DFT results

orthorhombic La2Pt4NiGa3 (C222), Pb replacing Ga (Pb_Ga) (5-fold site), site fraction 1/9 by HSE12 => density of states within about 0.4 eV of the Fermi level 0.355 states/eV per atom
orthorhombic Ta3WRu2 (Imma) by GGA-PBEsol => density of states within about 0.4 eV of the Fermi level 0.725 states/eV per atom, shear modulus (Hill average) 107.2 GPa, Young's modulus (Hill average) 284.4 GPa, Poisson's ratio (Hill average) 0.326, longitudinal speed of sound in a polycrystal 5.054 km/s, transverse speed of sound in a polycrystal 2.566 km/s
Pt10SiGe (P-1) by HSE => density of states within about 0.4 eV of the Fermi level 0.590 states/eV per atom
tetragonal LiNbIrAl (P-42m) by HSEsol => density of states within about 0.4 eV of the Fermi level 0.127 states/eV per atom